Compound & Symmetry & Method & Remark & Result \\
\hline
ordered Sc0.75Al0.25N & P-43m & r²SCAN+rVV10 & - & unit cell volume 106.5 Å³; number of atoms in the cell 8 \\
GaSn2Bi & I-42d & DFT (PBEsol) & - & unit cell volume (Z = 4) 534.6 Å³ \\
Li3YMg4 & Im-3m & DFT (r2SCAN) & - & unit cell volume 386.1 Å³; number of atoms in the cell 16; volume per atom 24.13 Å³ \\
CdZnO2 & P3m1 & DFT (PBE) & - & unit cell volume (4 atoms) 58.54 Å³ \\
rock salt gallium telluride & Fm-3m & DFT (PBEsol) & - & unit cell volume (Z = 4) 195.0 Å³ \\
YZrNi4Ga2 & P-6m2 & DFT (r2SCAN) & - & unit cell volume 122.0 Å³; number of formula units Z 1; volume per atom 15.25 Å³ \\
Mn2Pd3Cu & P4/mmm & DFT (r2SCAN) & doubtful: it relaxed to a cell whose proportions differ from the given one's by over 8% & unit cell volume (Z = 1) 85.86 Å³ \\
Mg2Ga2O5 & C2/m & DFT (r2SCAN) & - & unit cell volume (144 atoms) 1436 Å³; volume per atom 9.970 Å³ \\
Pt2AgAuGa4 & Pm & PET-OMat-S (machine-learned potential) & - & unit cell volume 139.0 Å³; number of formula units Z 1 \\
LiVS3 & P1 & hybrid DFT (HSE06) & - & unit cell volume (Z = 1) 114.9 Å³ \\
Li4MnGeO6 & C2 & r²SCAN+U & - & unit cell volume 199.7 Å³; number of formula units Z 2; volume per atom 8.320 Å³ \\
Sc2Pt4Zn3 & C2/m & DFT (r2SCAN) & - & unit cell volume 280.6 Å³; number of atoms in the cell 18 \\
half-Heusler NaZnAs & - & PET-OMat-S (machine-learned potential) & - & unit cell volume (12 atoms) 256.4 Å³; volume per atom 21.36 Å³ \\
lime (calcium oxide) & - & PET-OMAD-S (machine-learned potential) & - & unit cell volume (8 atoms) 108.3 Å³ \\
Ti2CrZnAl4 & P4/mmm & DFT (PBEsol) & - & unit cell volume (Z = 1) 116.6 Å³ \\
NaLiSbNbS6 & R3 & DFT (PBE) & - & unit cell volume (hexagonal axes, 30 atoms) 763.7 Å³ \\